First-principles data

We ran PBE0 on the H–N complex (Hᵢ–Nᵢ) in w-AlN and found that its association energy (Hᵢ⁺ + Nᵢ⁺ -> (Hᵢ–Nᵢ)²⁺, positive = bound) is -0.28 eV, its association energy (Hᵢ⁺ + Nᵢ⁰ -> (Hᵢ–Nᵢ)⁺, positive = bound) is 1.54 eV, its association energy (Hᵢ⁺ + Nᵢ⁻ -> (Hᵢ–Nᵢ)⁰, positive = bound) is 2.35 eV and its association energy (Hᵢ⁻ + Nᵢ⁻ -> (Hᵢ–Nᵢ)²⁻, positive = bound) is -0.02 eV.
When Al₂Ti₅C₂N [R-3m, rhombohedral] is calculated with r2SCAN, the stiffness coefficient c11 is 349 GPa, the stiffness coefficient c12 is 69.2 GPa, the stiffness coefficient c13 is 88.2 GPa, the stiffness coefficient c33 is 308 GPa, the stiffness coefficient c44 is 135 GPa and the stiffness coefficient c14 is -0.8 GPa.
When AlFeLiH₆ [P6₃, hexagonal] is calculated with r2SCAN, the E(VB) − E(VB−1) is 0.00 eV.
When a substitutional Mg impurity at the Al site (MgAl) in AlInO₃ [P6₃/mmc, hexagonal] (growth conditions most conducive to defect formation) is calculated with r²SCAN with HSE06 band edges (remark: further charges may be stable), the formation energy ΔE_f with the Fermi level at the center of the bandgap is 0.72 eV.
We ran HSE06 on interstitial H in Zn3Se2S [Cc] and found that its (+/-) level relative to the valence band maximum is 1.85 eV and its (+/-) level's depth below the conduction band minimum is 0.82 eV.
When holes in TlSn2Br5 [I4/mcm] is calculated with r²SCAN + spin-orbit coupling, the thermopower at 600 K for a doping level of 1e+18 cm⁻³ is 739 μV/K, the thermopower at 600 K for a doping level of 1e+19 cm⁻³ is 541 μV/K, the thermopower at 600 K for a doping level of 1e+20 cm⁻³ is 343 μV/K and the thermopower at 600 K for a doping level of 1e+21 cm⁻³ is 149 μV/K.
We ran r2SCAN on a neutral H interstitial in InAl5N5P [Cm] (36-atom cell, from the pure elements) and found that its formation energy is 2.20 eV.
When holes in cubic Sn₂Bi₂O₇ is calculated with HSE06 + spin-orbit coupling, the thermopower at 300 K for a doping level of 1e+18 cm⁻³ is 808 μV/K, the thermopower at 300 K for a doping level of 1e+19 cm⁻³ is 609 μV/K, the thermopower at 300 K for a doping level of 1e+20 cm⁻³ is 411 μV/K and the thermopower at 300 K for a doping level of 1e+21 cm⁻³ is 211 μV/K.
Measurements on CaCl2 (Pnnm) find a band gap of 10.5 eV (single crystal, XPS and quantum yield). We ran DD-RSH-CAM on CaCl₂ [P-3m1, trigonal] and found that its calculated VBM–CBM gap is 8.72 eV.
When a substitutional Sn impurity at the Sb site (SnSb) in Bi₂Zr₄Sb [I-42d, tetragonal] (substituted fraction x = 1/4) is calculated with MS0, the average DOS within approximately ±0.4 eV of the Fermi level is 0.714 states/eV per atom.
We ran r2SCAN on CaSn₂O₆H₆ [R-3, rhombohedral] and found that its V/N is 12.9 Å3/atom.
We ran r2SCAN on Pt₆Ni₂Fe [P4₂/mnm, tetragonal] and found that its electric field gradient (EFG) V_zz at iron nuclei is -1.99 ×10²¹ V/m², its electric field gradient asymmetry η at the iron nucleus is 0.44, its electric field gradient (EFG) V_zz at nickel nuclei is 3.71 ×10²¹ V/m², its electric field gradient asymmetry η at the nickel nucleus is 0.41, its Ni NQCC (absolute value) is 14.5 MHz and its max. NQR freq. (Ni) is 7.47 MHz.